Computed values

crystal; space group; method; volume per atom [Å³ per atom]
tetragonal Al4CuPt; I422, tetragonal; PBEsol; 15.2